Computed values

Q: What does PET-OMAD-S (machine-learned potential) give for Be4 Hg1 S1 Se4 (No. 160)?
A: The formation energy per atom is -0.66 eV/atom.

Task: estimate the DFT (r2SCAN) result for Cd1 Eu1 Mg1 Tl1 (No. 216).
Answer: D(EF) 0.40 per eV per atom